DFT results

When LaRuRhP2 [I-4m2, #119] is calculated with r2SCAN, the 400–700 nm absorption cross section per volume of a sphere in water in the small-particle limit is 16 μm²/μm³ and the 700–1350 nm absorption cross section per volume of a sphere in water in the small-particle limit is 7.1 μm²/μm³.
We ran r²SCAN+U on Fe3TiSn2(PO4)6 [R3, #146] and found that its vibrational Helmholtz free energy at 50 K is 87 meV/atom, its vibrational Helmholtz free energy at 100 K is 85 meV/atom, its vibrational Helmholtz free energy at 200 K is 76 meV/atom, its vibrational Helmholtz free energy at 298 K is 60 meV/atom, its vibrational Helmholtz free energy at 600 K is -19 meV/atom and its vibrational Helmholtz free energy at 1000 K is -177 meV/atom.
We ran HSE06+D3(BJ) on a neutral Se-on-S antisite (next to 3 Zr) in HfZr2S4Se2 [P-3m1] (36-atom cell, from the pure elements) (remark: doubtful: it includes the strain energy of another functional's geometry) and found that its defect formation enthalpy ΔH_f is 0.47 eV.
When L21 ScNi2Al is calculated with PBEsol, the total magnetic moment per atom is 0.00 μ_B/atom.
When MnRu3Al4 [I4/mmm, #139] is calculated with r2SCAN, the bulk modulus B_0 is 186 GPa.
We ran r²SCAN+U on VSiO(PO4)2 [P4/ncc] and found that its principal component of the electric field gradient at the phosphorus site is -5.86 ×10²¹ V/m² and its η_Q(P) is 0.73.
When VRu2Si [P4_2/mmc, #131] is calculated with LDA (VWN), the electronic density of states near the Fermi level (within about 0.4 eV) is 0.838 states/eV per atom and the maximum atom-resolved spin moment is 0.000 Bohr magnetons.
When Cs8OI3Br3 [R-3m, #166] is calculated with r²SCAN+rVV10, the occupation n_5p per Cs atom is 6.0, the Cs 5p-band center vs. VBM (occupied states) is -8.68 eV, the occupation n_2p per O atom is 5.4, the O 2p-band center vs. VBM (occupied states) is 0.00 eV, the occupation n_5p per I atom is 5.8 and the I 5p-band center vs. VBM (occupied states) is -2.27 eV.
When Na3Y3ThTe8 [R-3m] is calculated with r²SCAN+rVV10, the calculated direct gap E_g,dir with spin-orbit coupling included is 1.22 eV.
We ran r2SCAN on Ca2SnO2S2 [C2/m, #12] and found that its E above hull is 64 meV/atom, its E_coh is 4.86 eV per atom, its ρ is 3.86 g/cm^3 and its DFT+SOC formation energy is -2.141 eV per atom.
We ran HSE06 on Li6Fe2O7 [P-1, #2] (remark: with a line 76% as strong at 199 cm⁻¹) and found that its wavenumber of the most intense Raman band calculated with HSE06 is 728 cm⁻¹.
We ran r2SCAN on a (100)-oriented surface of Fe2MoAl [Fm-3m, #225] (outermost layer a half-occupied layer of Fe, subsurface MoAl) and found that its magnetic moment within the atomic spheres of the uppermost Fe atoms is 2.89 Bohr magnetons.
We ran r2SCAN on Ca3IrIn3Ge2 [P-62m, #189] and found that its bare Drude plasma energy is 3.43 eV, its lowest bare plasma energy over all polarisations is 3.24 eV, its lowest bulk plasmon energy is 12.95 eV, its absorptance averaged over the solar spectrum in the opaque limit is 49 %, its visible transmittance T_vis at a film thickness of 10 nm is 24 % and its hyperbolic spectral bandwidth Δ(ħω) is 0.00 eV.
When TiFeAs [P-62m, #189] is calculated with r2SCAN (remark: metallic, and in good metals electrons carry most of the heat), the bulk-to-shear modulus ratio is 1.77, the speed of sound (longitudinal) is 6.16 km/s, the v_t is 3.50 km/s, the average acoustic velocity is 3.89 km/s, the T_Debye is 481 K and the minimum lattice thermal conductivity is 1.3 W m⁻¹ K⁻¹.
We ran r²SCAN + spin-orbit coupling on negative charge carriers (e⁻) in Ag6Te2Se [C2/m, #12] (remark: The undoped crystal's own electrons and holes change the coefficient by 10 μV/K or more up to 10¹⁸ per cm³ at 300 K, up to 10¹⁹ at 600 K and up to 10¹⁹ at 900 K, and the second set's often at heavier doping and lower temperature too. Those values hang on the gap, and on giving electrons and holes the same relaxation time. r2SCAN usually makes a gap too narrow. HSE06 gives these bands a gap of 0.07 eV) and found that its largest ratio of power factor to scattering time at 300 K is 6.2 ×10¹⁰ W/(m K² s), its largest ratio of power factor to scattering time at 600 K is 24 ×10¹⁰ W/(m K² s) and its largest ratio of power factor to scattering time at 900 K is 48 ×10¹⁰ W/(m K² s).
When HfCoNiSi3 [R3m] is calculated with PET-OMAD-S (machine-learned potential), the minimum optical phonon frequency ω_min at the Γ point (imaginary modes negative) is 111.8 cm⁻¹.